| Compound | System | Functional | Density of states within about 0.2 eV of the Fermi energy [states/eV per atom] | Spin polarization P close to the Fermi level [%] |
|---|---|---|---|---|
| Co2ZnSi | (110) film, around 11 Å in thickness, indices relative to the ordered structure's axes, outermost Co exchanged for Ni | PBEsol | 0.514 | -1.65 |